formula; symmetry; case; functional; result
Ca₃GeO; Imma, no. 74; +1.5% [010] uniaxial strain; HSE06; "longest Ca bond length in the first coordination shell 2.404 angstrom; mean ε_trans -0.256 %"
CaGeHfO₅; C2/c, no. 15; biaxial ε_∥ = +3%, (001) plane; r2SCAN; "longest Ca bond length in the first coordination shell 2.719 angstrom; perpendicular strain ε_⊥ along the (001) normal -2.167 %"